VASP (PBEsol with hybrid band edges) predicts that a sample of GaSe grown at 750 °C (anion share 0.85) with 10^17.3 Cd and 10^19.5 Te dopant atoms per cubic centimeter has a common logarithm of the number of holes per cubic centimeter of 16.15, a log10 of the compensating charge density in e/cm³ of 16.85 and a dopant chemical potential relative to saturation of -0.110 eV.